DFT results

1. AgAuTe (C2/m): r2SCAN+rVV10 plasma energy 2.04 eV, RMS Fermi velocity 5.90 ×10⁵ m/s, ρλ 76.3 ×10⁻¹⁶ Ω m², ħω_p,min 1.89 eV, maximum plasma energy ħω_p 2.25 eV, ρλ product along the best axis 61.1 ×10⁻¹⁶ Ω m²